Computed values

| formula | theory | remark | mass per unit volume [g/cc] |
|---|---|---|---|
| amorphous Sb33Ge27Te40 | r2SCAN+rVV10 | a learned potential made the glass | 5.74 |